Calculated properties

Formula & Space group & Functional & Result \\
\hline
TiRhPt6 & P4/mmm & r2SCAN meta-GGA & energy above hull 55 meV/atom; cohesive energy 5.99 eV/atom; states at Fermi level 1.07 per eV per atom; unenhanced Sommerfeld coefficient 20.24 mJ/(mol K²); density 18.27 g/cm³; formation energy with spin-orbit coupling -0.447 eV/atom \\
SrMgAl & Imma & r2SCAN meta-GGA & energy above hull 35 meV/atom; cohesive energy 2.54 eV/atom; states at Fermi level 0.59 per eV per atom; unenhanced Sommerfeld coefficient 4.17 mJ/(mol K²); density 2.85 g/cm³ \\